With r2SCAN meta-GGA, we obtain for cubic AgPtZrMg (space group No. 216) an energy above hull (E_hull) of 102 meV per atom, a cohesive energy per atom of 4.59 eV per atom, a Fermi-level density of states of 0.63 per eV per atom, an unrenormalised electronic heat capacity coefficient of 5.88 mJ/(mol K²), a crystallographic density Dx of 9.66 g/cm3 and a DFT+SOC formation energy of -0.599 eV per atom. With r2SCAN meta-GGA, we obtain for tetragonal Ag5La4Sr (space group No. 123) an energy above hull (E_hull) of 16 meV per atom, a cohesive energy per atom of 3.44 eV per atom, a Fermi-level density of states of 0.73 per eV per atom, an unrenormalised electronic heat capacity coefficient of 17.1 mJ/(mol K²) and a crystallographic density Dx of 6.97 g/cm3.